Calculations on HfTiPt6 (P4/mmm) with r2SCAN meta-GGA yield a resistivity times mean free path along worst axis of 66.4 ×10⁻¹⁶ Ω m².
Calculations on orthorhombic Hf3Co intermetallic (Imm2) with r2SCAN meta-GGA yield a resistivity times mean free path along worst axis of 33.0 ×10⁻¹⁶ Ω m² and a spin polarisation of current of 28 %.
Calculations on orthorhombic ordered SrGe1.5Si0.5 (Fmmm) with r2SCAN meta-GGA yield a resistivity times mean free path along worst axis of 40.0 ×10⁻¹⁶ Ω m².